Simulation summary

matlockite-type lead fluorobromide by r2SCAN → shear modulus (isotropic average) 17.1 GPa, isotropic Young's modulus 44.7 GPa, ν<sub>iso</sub> 0.306, C<sub>11</sub> 78.0 GPa, C<sub>12</sub> 39.2 GPa, C<sub>13</sub> 32.4 GPa